Calculated properties

| compound | symmetry | theory | remark | result |
|---|---|---|---|---|
| WCrO6 (tungsten chromium oxide) | No. 129 | PBEsol | - | unit-cell volume (Z = 2) 221.9 Å³ |
| Sr5Bi2OSe | No. 123 | MACE-MPA-0 (machine-learned potential) | - | unit-cell volume (9 atoms) 291.8 Å³; volume per atom 32.43 Å³ |
| Mg-W-Ir compound MgWIr2 | No. 225 | r²SCAN | - | unit-cell volume 242.1 Å³; number of atoms in the cell 16 |
| La2NiNpS5 | Cmc21 | r²SCAN | - | unit-cell volume 805.0 Å³; number of formula units Z 4 |
| MgHg2Te3 (magnesium mercury telluride) | No. 9 | r²SCAN | - | unit-cell volume (Z = 4) 837.4 Å³ |
| W-Mo compound WMo | No. 67 | LDA | - | unit-cell volume 122.0 Å³; number of formula units Z 4 |
| Cd3HgSe2S2 | No. 38 | HSE12 | - | unit-cell volume 435.3 Å³; number of formula units Z 2 |
| Pd3P2S8 | P-3m1 | BLYP | it relaxed far from the starting structure | unit-cell volume (Z = 1) 722.3 Å³; volume per atom 55.56 Å³ |
| Sc6Ga2O (scandium gallium oxide) | No. 225 | PBEsol | - | unit-cell volume 648.7 Å³; number of formula units Z 4 |
| Ca-In-La-Ga compound CaInLaGa | No. 216 | PBEsol+D3 | - | unit-cell volume (Z = 4) 417.2 Å³ |
| bismuth oxyiodate | No. 29 | HSE06 | - | unit-cell volume (Z = 4) 363.1 Å³ |
| Al6Ge5 (aluminum germanide) | No. 167 | MACE-MPA-0 (machine-learned potential) | - | unit-cell volume (hexagonal axes, 66 atoms) 1367 Å³ |